{"compound": "ScLa4Mg3", "space_group": "P4/mmm", "method": "GGA-PBEsol", "volume of the conventional unit cell (8 atoms) [Å³]": 238.1}
{"compound": "Ga2Li3", "space_group": "R-3m", "method": "r²SCAN", "volume of the conventional unit cell (hexagonal axes, Z = 3) [Å³]": 223.2}
{"compound": "CsInSe", "space_group": "C2/m", "method": "rMS-RPBEl", "volume of the conventional unit cell [Å³]": 547.8, "number of atoms in the cell": 12}
{"compound": "AlGa2YN4", "space_group": "Pmm2", "method": "HSE", "volume of the conventional unit cell [Å³]": 100.1, "number of atoms in the cell": 8}
{"compound": "HgCd2Te3", "space_group": "P3m1", "method": "r²SCAN", "volume of the conventional unit cell [Å³]": 212.4, "number of formula units Z": 1}
{"compound": "Cd5ZnTe6", "space_group": "P31m", "method": "r²SCAN", "volume of the conventional unit cell (Z = 1) [Å³]": 408.8, "volume per atom [Å³]": 34.06}
{"compound": "AlK3O3", "space_group": "C2/m", "method": "r²SCAN", "volume of the conventional unit cell (28 atoms) [Å³]": 480.2, "volume per atom [Å³]": 17.15}
{"compound": "Ca3HfTiO7", "space_group": "I4mm", "method": "SevenNet-l3i5 (machine-learned potential)", "volume of the conventional unit cell (Z = 2) [Å³]": 319.5, "volume per atom [Å³]": 13.31}
{"compound": "Sn2PtBaSi", "space_group": "I4mm", "method": "HSE", "volume of the conventional unit cell (10 atoms) [Å³]": 241.7}
{"compound": "TlSmSe2", "space_group": "R-3m", "method": "CHGNet 0.3.0 (machine-learned potential)", "volume of the conventional unit cell (hexagonal axes, Z = 3) [Å³]": 375.8}
{"compound": "PbTiSr2O6", "space_group": "Fm-3m", "method": "SevenNet-l3i5 (machine-learned potential)", "volume of the conventional unit cell [Å³]": 557.6, "number of atoms in the cell": 40}
{"compound": "HoPt2", "space_group": "Fd-3m", "method": "PBE0", "volume of the conventional unit cell [Å³]": 439.7, "number of formula units Z": 8, "volume per atom [Å³]": 18.32}
{"compound": "ZnNi8Co2", "space_group": "C2/m", "method": "r²SCAN", "volume of the conventional unit cell [Å³]": 236.1, "number of formula units Z": 2}
{"compound": "Y2RuAl", "space_group": "P4/mmm", "method": "OFR2", "volume of the conventional unit cell [Å³]": 84.77, "number of atoms in the cell": 4}
{"compound": "VHf3S8", "space_group": "R-3m", "method": "r2SCAN+D3(BJ)", "volume of the conventional unit cell (hexagonal axes, Z = 3) [Å³]": 783.3}
{"compound": "TiNbHf2O8", "space_group": "Pmm2", "method": "LDA", "volume of the conventional unit cell [Å³]": 121.7, "number of formula units Z": 1}